Calculated properties

## Ti2Pd5Pt5 (space group C2/m)
r²SCAN results
energy above hull: 6 meV/atom
cohesive energy: 5.46 eV/atom
states at Fermi level: 0.73 per eV per atom
unenhanced Sommerfeld coefficient: 20.6 mJ/(mol K²)
density: 14.81 g/cm³
formation energy with spin-orbit coupling: -0.589 eV/atom

## Y2Bi (space group P4/nmm, #129)
r²SCAN+rVV10 results
energy above hull: 1 meV/atom
cohesive energy: 4.53 eV/atom
states at Fermi level: 0.61 per eV per atom
unenhanced Sommerfeld coefficient: 4.32 mJ/(mol K²)
density: 7.29 g/cm³
formation energy with spin-orbit coupling: -0.762 eV/atom

## BaPtTaO6 (space group P312)
r²SCAN results
energy above hull: 113 meV/atom
cohesive energy: 5.77 eV/atom
states at Fermi level: 0.15 per eV per atom
unenhanced Sommerfeld coefficient: 3.15 mJ/(mol K²)
density: 7.19 g/cm³
formation energy with spin-orbit coupling: -2.149 eV/atom

## Cu3Mn4ThO12 (space group Im-3)
r²SCAN+U results
energy above hull: 0.0 meV/atom
states at Fermi level: 0.20 per eV per atom
unenhanced Sommerfeld coefficient: 9.4 mJ/(mol K²)
density: 6.94 g/cm³
formation energy with spin-orbit coupling: -1.952 eV/atom

## Pt5Si (space group C2/m, #12)
r²SCAN results
energy above hull: 123 meV/atom
cohesive energy: 5.79 eV/atom
states at Fermi level: 0.68 per eV per atom
unenhanced Sommerfeld coefficient: 9.66 mJ/(mol K²)
density: 18.3 g/cm³
formation energy with spin-orbit coupling: -0.252 eV/atom

## Ni5Ir3 (space group P4/mmm, #123)
r²SCAN results
energy above hull: 75 meV/atom
cohesive energy: 5.52 eV/atom
states at Fermi level: 1.21 per eV per atom
unenhanced Sommerfeld coefficient: 22.80 mJ/(mol K²)
density: 14.95 g/cm³
formation energy with spin-orbit coupling: 0.055 eV/atom

## TaNi2Pt (space group Cmcm, #63)
r²SCAN results
energy above hull: 25 meV/atom
cohesive energy: 6.25 eV/atom
states at Fermi level: 0.49 per eV per atom
unenhanced Sommerfeld coefficient: 4.60 mJ/(mol K²)
density: 15.45 g/cm³
formation energy with spin-orbit coupling: -0.514 eV/atom

## TiNi5P (space group P4/mmm, #123)
r²SCAN results
energy above hull: 30 meV/atom
cohesive energy: 4.96 eV/atom
states at Fermi level: 0.49 per eV per atom
unenhanced Sommerfeld coefficient: 8.19 mJ/(mol K²)
density: 7.65 g/cm³

## TiNbMoAl (space group F-43m, #216)
r²SCAN results
energy above hull: 47 meV/atom
cohesive energy: 5.37 eV/atom
states at Fermi level: 0.13 per eV per atom
unenhanced Sommerfeld coefficient: 1.28 mJ/(mol K²)
density: 6.70 g/cm³
measured: TiNbMoAl (bcc, Im-3m): density = 6.5 g/cm³

## V6AlSb (space group Pm-3, #200)
r²SCAN results
energy above hull: 62 meV/atom
cohesive energy: 4.49 eV/atom
states at Fermi level: 1.06 per eV per atom
unenhanced Sommerfeld coefficient: 20.00 mJ/(mol K²)
density: 6.61 g/cm³
formation energy with spin-orbit coupling: -0.215 eV/atom

## Ti4MnSb2 (space group I4/mcm)
r²SCAN results
energy above hull: 24 meV/atom
cohesive energy: 4.33 eV/atom
states at Fermi level: 0.41 per eV per atom
unenhanced Sommerfeld coefficient: 6.72 mJ/(mol K²)
density: 6.08 g/cm³
formation energy with spin-orbit coupling: -0.462 eV/atom

## Hg2InCl (space group Cmcm, #63)
r²SCAN+rVV10 results
energy above hull: 27 meV/atom
cohesive energy: 1.84 eV/atom
states at Fermi level: 0.13 per eV per atom
unenhanced Sommerfeld coefficient: 1.20 mJ/(mol K²)
density: 8.57 g/cm³
formation energy with spin-orbit coupling: -0.468 eV/atom

## SrIn2Ga (space group P4/nmm, #129)
r²SCAN results
energy above hull: 113 meV/atom
cohesive energy: 2.75 eV/atom
states at Fermi level: 0.38 per eV per atom
unenhanced Sommerfeld coefficient: 3.52 mJ/(mol K²)
density: 5.82 g/cm³

## Li4Cu3AcF12 (space group Im-3, #204)
r²SCAN+U results
energy above hull: 39 meV/atom
states at Fermi level: 0.76 per eV per atom
unenhanced Sommerfeld coefficient: 36.0 mJ/(mol K²)
density: 5.29 g/cm³
formation energy with spin-orbit coupling: -2.855 eV/atom

## Ba5Pt2Ag (space group I4/mcm, #140)
r²SCAN results
energy above hull: 44 meV/atom
cohesive energy: 3.62 eV/atom
states at Fermi level: 0.64 per eV per atom
unenhanced Sommerfeld coefficient: 12.08 mJ/(mol K²)
density: 6.68 g/cm³
formation energy with spin-orbit coupling: -0.536 eV/atom

## La6RhTe2 (space group P-62m, #189)
r²SCAN+rVV10 results
energy above hull: 13 meV/atom
cohesive energy: 5.04 eV/atom
states at Fermi level: 0.72 per eV per atom
unenhanced Sommerfeld coefficient: 15.39 mJ/(mol K²)
density: 7.26 g/cm³
formation energy with spin-orbit coupling: -1.011 eV/atom